With r2SCAN+rVV10, we obtain for MnInSi (space group Pnma) a volume of the unit cell (12 atoms) of 176.8 Å³ and a volume per atom of 14.73 Å³.

Calculations on Hf2Al (space group P-62m) with PET-MAD-S 1.6 (machine-learned potential) yield a volume of the unit cell (Z = 2) of 123.4 Å³.

With DFT (PBE), we obtain for MoCrB$_2$ (space group I4$_1$md, No. 109) a volume of the unit cell of 150.9 Å³ and a number of atoms in the cell of 16.

With vdW-DF3-opt2, we obtain for BaSr$_3$Mg$_2$P$_4$ (space group Cm, No. 8) a volume of the unit cell of 547.5 Å³ and a number of formula units Z of 2.

Calculations on PbHgSeTe (space group R3m, No. 160) with DFT (PBE) yield a volume of the unit cell (hexagonal axes, 12 atoms) of 358.5 Å³ and a volume per atom of 29.87 Å³.

With DFT (PBE), we obtain for TbMo$_2$Fe$_{10}$ (space group Immm, No. 71) a volume of the unit cell of 345.0 Å³ and a number of formula units Z of 2.

Calculations on BaHg$_2$In$_2$ (space group I4/mmm, No. 139) with r2SCAN meta-GGA yield a volume of the unit cell (10 atoms) of 288.7 Å³ and a volume per atom of 28.87 Å³.

With DFT (PBEsol), we obtain for BaRaTe$_6$ (space group P$\bar{4}$, No. 81) a volume of the unit cell (8 atoms) of 270.2 Å³ and a volume per atom of 33.77 Å³.

Calculations on TiRhCu$_2$ (space group P4/nmm, No. 129) with DFT (PBEsol) yield a volume of the unit cell of 104.7 Å³ and a number of atoms in the cell of 8.

With MACE-MPA-0 (machine-learned potential), we obtain for MgSn2 (space group C2/m) (remark: doubtful: it relaxed to a cell whose proportions differ from the given one's by over 8%) a volume of the unit cell of 304.7 Å³ and a number of atoms in the cell of 12.

With MACE-MPA-0 (machine-learned potential), we obtain for Sr$_2$AuBiO$_6$ (space group C2/m, No. 12) a volume of the unit cell (Z = 2) of 315.2 Å³.

Calculations on ordered Sc$_{0.25}$Al$_{0.75}$N (space group P3m1, No. 156) with MS2 yield a volume of the unit cell (8 atoms) of 90.92 Å³.

With DFT (PBEsol), we obtain for W$_2$CrPdN (space group P4/mmm, No. 123) a volume of the unit cell of 63.32 Å³, a number of formula units Z of 1 and a volume per atom of 12.66 Å³.

With r2SCAN meta-GGA, we obtain for Gd2Ni2In (space group Cmmm) a volume of the unit cell (10 atoms) of 207.0 Å³.

With r2SCAN+D3(BJ), we obtain for TaMoN$_2$ (space group P$\bar{6}$m2, No. 187) a volume of the unit cell of 41.40 Å³ and a number of formula units Z of 1.

With DFT (PBEsol), we obtain for ZrCoZn (space group P$\bar{6}$2m, No. 189) a volume of the unit cell of 133.8 Å³ and a number of atoms in the cell of 9.